Calculated properties

formula	symmetry	functional	result
Al3 Fe1 Sn2 Zr3	P6̄2m, no. 189	r²SCAN + SOC	Zr orbital moment for magnetization along the c axis -0.003 μ_B; orbital magnetic moment of zirconium with spins along the a axis 0.000 μ_B
B4 Mn1 Ta1 W2	Pmm2, no. 25	r²SCAN + SOC	orbital magnetic moment of manganese with spins along the a axis 0.072 μ_B; Mn orbital moment for magnetization along the b axis 0.091 μ_B
Br6 Cs1 Sc1 V1	P312, no. 149	r²SCAN + SOC	V orbital moment for magnetization along the c axis -0.008 μ_B; V orbital moment for magnetization along [1 1̄ 0] -0.009 μ_B
Fe1 In1 V6	Pm3̄, no. 200	r²SCAN + SOC	orbital magnetic moment of vanadium with spins along the a axis -0.010 μ_B; orbital magnetic moment of iron with spins along the a axis 0.037 μ_B
Au1 Fe1 Pd6	P4/mmm, no. 123	r²SCAN + SOC	Au orbital moment for magnetization along the c axis 0.016 μ_B; orbital magnetic moment of gold with spins along the a axis 0.009 μ_B
Cr1 Fe2 Ir9	P4/mmm, no. 123	r²SCAN + SOC	Cr orbital moment for magnetization along the c axis 0.062 μ_B; Fe orbital moment for magnetization along the c axis 0.096 μ_B; orbital magnetic moment of chromium with spins along the a axis 0.035 μ_B
Co1 Nb1 Ni1 Rh1	Pmmm, no. 47	r²SCAN + SOC	Ni orbital moment for magnetization along the b axis 0.006 μ_B; Rh orbital moment for magnetization along the b axis 0.008 μ_B
CrCoNi3	P21/m	r²SCAN + SOC	Co orbital moment for magnetization along the b axis 0.069 μ_B
La2CoPdN	P4/mmm	r²SCAN + SOC	Co orbital moment for magnetization along the c axis 0.076 μ_B; orbital magnetic moment of cobalt with spins along the a axis 0.061 μ_B
Ca2FeIr2	Immm	r²SCAN + SOC	Fe orbital moment for magnetization along the c axis 0.073 μ_B
Al2 Ir1 V1	Fm3̄m, no. 225	r²SCAN + SOC	orbital magnetic moment of vanadium with spins along the a axis 0.044 μ_B; orbital magnetic moment of iridium with spins along the a axis 0.010 μ_B; orbital magnetic moment of aluminum with spins along the a axis -0.002 μ_B
Co1 Ni1 Si2 Zr1	I4̄m2, no. 119	r²SCAN + SOC	Co orbital moment for magnetization along the c axis 0.036 μ_B; orbital magnetic moment of nickel with spins along the a axis 0.005 μ_B